At the r2SCAN meta-GGA level, Ca3Cu4Zn2 (space group C2/m) shows a resistivity–mean free path product along the worst axis of 27.1 ×10⁻¹⁶ Ω m².
At the r2SCAN+rVV10 level, the face-centered cubic platinum (100)/B1 terbium monotelluride (100) interface shows a work per unit area to separate the interface into two free surfaces of 3.31 J/m^2, a shortest interfacial contact distance of 2.65 angstrom and a CPD of 2.52 eV.
According to r2SCAN meta-GGA, SrCa2Au4 (space group Immm, No. 71) has a C11 of 64.2 GPa, a C12 of 43.9 GPa, a C13 of 32.0 GPa, a C22 of 87.0 GPa, a C23 of 56.3 GPa and a C33 of 103 GPa.
According to G0W0+BSE, La2TaNbO8 (space group P2, No. 3) (remark: doubtful) has a ground-state direct-exciton binding energy of 0.939 eV and a refractive index n at 589 nm with electron-hole interaction of 2.171.